Simulation summary

SnBr2 (Pnma)
functional: r²SCAN+rVV10
maximum first-shell bond length around tin: 3.751 Å